{"formula": "millerite (NiS)", "sg": "R3m", "xc": "r2SCAN+rVV10", "cell volume (hexagonal axes, Z = 9) [Å³]": 242.1}
{"formula": "AlVO4 (aluminum orthovanadate)", "sg": "Cmcm", "xc": "PBEsol", "cell volume (Z = 4) [Å³]": 259.2}
{"formula": "CuHg2GaTeS3", "sg": "Cm", "xc": "r2SCAN", "cell volume (Z = 2) [Å³]": 387.4}
{"formula": "Th2N2Te", "sg": "I4/mmm", "xc": "r2SCAN", "cell volume (Z = 2) [Å³]": 221.9, "volume per atom [Å³]": 22.19}
{"formula": "Sn2Si3Ge3", "sg": "Pm", "xc": "HSE06", "cell volume [Å³]": 195.4, "number of formula units Z": 1}
{"formula": "Na2PdS2", "sg": "Cmc21", "xc": "r2SCANh", "cell volume (Z = 4) [Å³]": 397.2}
{"formula": "SnGe2C4Si", "sg": "I-42m", "xc": "GFN1-xTB (tight binding)", "cell volume [Å³]": 195.3, "number of formula units Z": 2, "volume per atom [Å³]": 12.21}
{"formula": "ordered Mg0.5Zn0.5Se", "sg": "I-42d", "xc": "r2SCAN", "cell volume [Å³]": 391.7, "number of atoms in the cell": 16}
{"formula": "CsCl-type MgPd", "sg": "Pm-3m", "xc": "MS2", "cell volume [Å³]": 31.20, "number of atoms in the cell": 2}
{"formula": "Ti2Te", "sg": "P63/mmc", "xc": "TM", "cell volume [Å³]": 117.2, "number of formula units Z": 2}
{"formula": "YbB6 (ytterbium hexaboride)", "sg": "Pm-3m", "xc": "r2SCANh", "cell volume (Z = 1) [Å³]": 69.79}
{"formula": "TiSiO4 (titanium orthosilicate)", "sg": "Cmmm", "xc": "PBEsol+U", "cell volume (12 atoms) [Å³]": 109.7}